{"compound": "Ba3 F3 N1", "space_group": "P21/m", "system": "interstitial F (F_{i})", "method": "DFT-HSE06", "remark": "further charges may be stable", "acceptor ionization energy (-1/0) [eV]": 0.53, "(-1/0) acceptor level below the conduction band [eV]": 1.75}
{"compound": "ilmenite TiSnO3", "system": "Sn vacancy (VSn), growth conditions giving the lowest defect formation energy", "method": "r2SCAN+rVV10 with HSE06 band edges", "energy of formation for net charge 0 with the electron chemical potential at the VBM [eV]": 2.86, "energy of formation for net charge -1 with the electron chemical potential at the VBM [eV]": 2.87, "energy of formation for net charge -2 with the electron chemical potential at the VBM [eV]": 2.93}
{"compound": "Mn2 Ni1 Pt9", "space_group": "P-3m1", "system": "(0001) plane strained biaxially by +1.6%", "method": "DFT-HSE06", "remark": "doubtful", "E_strained − E_unstrained [meV per atom]": 8.280, "average in-plane stress (σxx + σyy)/2 (tensile > 0) [GPa]": 5.421}
{"compound": "Au1 C3 Ta2 V2", "space_group": "P63/mmc", "method": "DFT-r2SCAN", "net spin moment [Bohr magnetons per atom]": 0.00}